Calculated properties

Within r²SCAN, zircon-type LuAsO4(110) (outermost layer 2 O, subsurface LuAs) is found to have a Δz of surface O (positive away from the slab center) of 0.06 Å. Within HSE06 with spin–orbit coupling, electrons in Ba2ZnBiSb (Cmc21) is found to have a (PF/τ)_max (300 K) of 3.0 ×10¹⁰ W/(m K² s), a (PF/τ)_max (600 K) of 9.5 ×10¹⁰ W/(m K² s) and a (PF/τ)_max (900 K) of 17 ×10¹⁰ W/(m K² s). YbPt2Si2 (I4/mmm) was studied in GGA-PBEsol, where its E_f equals -1.02 eV atom⁻¹. Sc2RuLi (Fm-3m) was studied in r²SCAN, where its mass per unit volume equals 4.744 g/cm3, its mean nearest-neighbour distance equals 2.823 Å, its length of lattice vector a equals 6.520 Å and its average bond length from Li to its 8 closest atoms equals 2.823 Å.